Crystal & Space group & Method & Result \\
\hline
RbIn$_{2}$ClBr$_{2}$ & I4/mmm & r2SCAN meta-GGA & cell volume V 436.3 Å³; number of atoms in the cell 12; volume per atom 36.36 Å³ \\
Y$_{3}$CuZn$_{2}$ & P4/mmm & DFT (PBEsol) & unit cell volume 127.2 Å³; number of formula units Z 1 \\
LuFe$_{4}$As$_{2}$ & P4$_{2}$/mnm & r2SCAN meta-GGA & cell volume 207.9 Å³; number of formula units Z 2 \\
ScLiSSe & R3m & r2SCAN-L & conventional cell volume (hexagonal axes, 12 atoms) 251.3 Å³ \\
Ni3BeSi4 & P-1 & r2SCAN meta-GGA & conventional cell volume (16 atoms) 190.2 Å³ \\
Zr$_{8}$C$_{5}$ & R$\bar{3}$m & r2SCAN meta-GGA & cell volume V (hexagonal axes, 39 atoms) 627.5 Å³; volume per atom 16.09 Å³ \\
K$_{2}$PdH$_{3}$ & P4/mmm & r2SCAN+rVV10 & unit cell volume (12 atoms) 250.3 Å³ \\
LaYGeI$_{2}$ & R3m & PET-OMAD-S+D3(BJ) (machine-learned potential) & unit-cell volume (hexagonal axes) 470.3 Å³; number of atoms in the cell 15; volume per atom 31.35 Å³ \\